{"compound": "PdCaBN", "space_group": "P4/nmm, #129", "method": "r²SCAN", "reflectance (450 nm) [%]": 33, "reflectance (550 nm) [%]": 32, "reflectance (633 nm) [%]": 34, "reflectance (650 nm) [%]": 34}
{"compound": "FeCrVSi", "space_group": "F-43m, #216", "method": "r²SCAN", "reflectance (450 nm) [%]": 59, "reflectance (550 nm) [%]": 61, "reflectance (633 nm) [%]": 56, "reflectance (650 nm) [%]": 55}
{"compound": "InAgCu3", "space_group": "C2/m, #12", "method": "r²SCAN", "reflectance (450 nm) [%]": 61, "reflectance (550 nm) [%]": 70, "reflectance (633 nm) [%]": 79, "reflectance (650 nm) [%]": 79}
{"compound": "HfZr3", "space_group": "P63/mmc", "method": "r²SCAN", "reflectance (450 nm) [%]": 60, "reflectance (550 nm) [%]": 63, "reflectance (633 nm) [%]": 61, "reflectance (650 nm) [%]": 60}
{"compound": "ordered CaRh2Sn1.5Ge0.5", "space_group": "P-4m2, #115", "method": "r²SCAN", "reflectance (450 nm) [%]": 48, "reflectance (550 nm) [%]": 54, "reflectance (633 nm) [%]": 63, "reflectance (650 nm) [%]": 65}
{"compound": "NiCu3S4", "space_group": "I-42m, #121", "method": "r²SCAN", "reflectance (450 nm) [%]": 23, "reflectance (550 nm) [%]": 66, "reflectance (633 nm) [%]": 78, "reflectance (650 nm) [%]": 79}
{"compound": "In3HgNa2", "space_group": "Pmm2, #25", "method": "r²SCAN", "reflectance (450 nm) [%]": 63, "reflectance (550 nm) [%]": 80, "reflectance (633 nm) [%]": 81, "reflectance (650 nm) [%]": 82}
{"compound": "GaMo", "space_group": "P4/nmm, #129", "method": "r²SCAN", "reflectance (450 nm) [%]": 56, "reflectance (550 nm) [%]": 51, "reflectance (633 nm) [%]": 52, "reflectance (650 nm) [%]": 52}
{"compound": "AuMgSb", "space_group": "F-43m, #216", "method": "r²SCAN", "reflectance (450 nm) [%]": 46, "reflectance (550 nm) [%]": 45, "reflectance (633 nm) [%]": 41, "reflectance (650 nm) [%]": 41}
{"compound": "Ga3Ag4", "space_group": "R-3, #148", "method": "r²SCAN", "reflectance (450 nm) [%]": 75, "reflectance (550 nm) [%]": 75, "reflectance (633 nm) [%]": 77, "reflectance (650 nm) [%]": 77}
{"compound": "BaAsF", "space_group": "C2/m, #12", "method": "r2SCAN+rVV10", "reflectance (450 nm) [%]": 38, "reflectance (550 nm) [%]": 36, "reflectance (633 nm) [%]": 33, "reflectance (650 nm) [%]": 34}
{"compound": "AlRh2Ca2", "space_group": "Immm, #71", "method": "r²SCAN", "reflectance (450 nm) [%]": 44, "reflectance (550 nm) [%]": 49, "reflectance (633 nm) [%]": 48, "reflectance (650 nm) [%]": 48}
{"compound": "IrCo7", "space_group": "Fm-3m, #225", "method": "r²SCAN", "reflectance (450 nm) [%]": 59, "reflectance (550 nm) [%]": 66, "reflectance (633 nm) [%]": 64, "reflectance (650 nm) [%]": 65}
{"compound": "Ga9ZnSc2", "space_group": "P4/mmm, #123", "method": "r²SCAN", "reflectance (450 nm) [%]": 78, "reflectance (550 nm) [%]": 78, "reflectance (633 nm) [%]": 78, "reflectance (650 nm) [%]": 79}
{"compound": "ScRu2Si", "space_group": "Cmcm", "method": "r²SCAN", "reflectance (450 nm) [%]": 49, "reflectance (550 nm) [%]": 50, "reflectance (633 nm) [%]": 49, "reflectance (650 nm) [%]": 50}
{"compound": "V3Fe3Al2", "space_group": "R3m", "method": "r²SCAN", "reflectance (450 nm) [%]": 64, "reflectance (550 nm) [%]": 63, "reflectance (633 nm) [%]": 62, "reflectance (650 nm) [%]": 62}
{"compound": "In2Pd5Mg", "space_group": "I4/mmm, #139", "method": "r²SCAN", "reflectance (450 nm) [%]": 50, "reflectance (550 nm) [%]": 56, "reflectance (633 nm) [%]": 64, "reflectance (650 nm) [%]": 65}
{"compound": "PtCo", "space_group": "P4/nmm, #129", "method": "r²SCAN", "reflectance (450 nm) [%]": 63, "reflectance (550 nm) [%]": 70, "reflectance (633 nm) [%]": 72, "reflectance (650 nm) [%]": 72}
{"compound": "Th2Hg3Sn3", "space_group": "Pmmm", "method": "r²SCAN", "reflectance (450 nm) [%]": 57, "reflectance (550 nm) [%]": 65, "reflectance (633 nm) [%]": 66, "reflectance (650 nm) [%]": 67}
{"compound": "Pt4YLaGe4", "space_group": "P4mm, #99", "method": "r²SCAN", "reflectance (450 nm) [%]": 40, "reflectance (550 nm) [%]": 42, "reflectance (633 nm) [%]": 55, "reflectance (650 nm) [%]": 55}
{"compound": "Ga2Zn4Ca3", "space_group": "C2/m, #12", "method": "r²SCAN", "reflectance (450 nm) [%]": 56, "reflectance (550 nm) [%]": 60, "reflectance (633 nm) [%]": 61, "reflectance (650 nm) [%]": 60}
{"compound": "ZnHf2N", "space_group": "R-3m, #166", "method": "r²SCAN", "reflectance (450 nm) [%]": 54, "reflectance (550 nm) [%]": 55, "reflectance (633 nm) [%]": 54, "reflectance (650 nm) [%]": 54}
{"compound": "Ga2Cu2Sc", "space_group": "P4/nmm, #129", "method": "r²SCAN", "reflectance (450 nm) [%]": 45, "reflectance (550 nm) [%]": 45, "reflectance (633 nm) [%]": 52, "reflectance (650 nm) [%]": 53}
{"compound": "Zn4MgCa", "space_group": "F-43m, #216", "method": "r²SCAN", "reflectance (450 nm) [%]": 80, "reflectance (550 nm) [%]": 75, "reflectance (633 nm) [%]": 67, "reflectance (650 nm) [%]": 69}
{"compound": "hexagonal hafnium diboride", "method": "r²SCAN", "reflectance (450 nm) [%]": 52, "reflectance (550 nm) [%]": 51, "reflectance (633 nm) [%]": 53, "reflectance (650 nm) [%]": 54}
{"compound": "Zn10Pd2Ca", "space_group": "Fmmm, #69", "method": "r²SCAN", "reflectance (450 nm) [%]": 65, "reflectance (550 nm) [%]": 73, "reflectance (633 nm) [%]": 78, "reflectance (650 nm) [%]": 79}
{"compound": "Nb3Ti2B6", "space_group": "Cmmm, #65", "method": "r²SCAN", "reflectance (450 nm) [%]": 45, "reflectance (550 nm) [%]": 48, "reflectance (633 nm) [%]": 51, "reflectance (650 nm) [%]": 52}
{"compound": "PdSmSi", "space_group": "Pnma, #62", "method": "r²SCAN", "reflectance (450 nm) [%]": 39, "reflectance (550 nm) [%]": 43, "reflectance (633 nm) [%]": 45, "reflectance (650 nm) [%]": 46}
{"compound": "FrHg3F9", "space_group": "P6/mmm", "method": "r²SCAN", "reflectance (450 nm) [%]": 6, "reflectance (550 nm) [%]": 16, "reflectance (633 nm) [%]": 28, "reflectance (650 nm) [%]": 29}
{"compound": "Ga2InCa", "space_group": "P4/mmm, #123", "method": "r²SCAN", "reflectance (450 nm) [%]": 81, "reflectance (550 nm) [%]": 82, "reflectance (633 nm) [%]": 83, "reflectance (650 nm) [%]": 83}
{"compound": "Zn5IrLa2", "space_group": "Cmcm, #63", "method": "r²SCAN", "reflectance (450 nm) [%]": 54, "reflectance (550 nm) [%]": 59, "reflectance (633 nm) [%]": 63, "reflectance (650 nm) [%]": 63}
{"compound": "ZnRuLa4", "space_group": "C2/c, #15", "method": "r²SCAN", "reflectance (450 nm) [%]": 49, "reflectance (550 nm) [%]": 52, "reflectance (633 nm) [%]": 51, "reflectance (650 nm) [%]": 50}